Calculated properties

Formula, Space group, Functional, net magnetic moment [μB per formula unit]
zinc-blende CdTe, F-43m, r2SCAN+D3, 0.00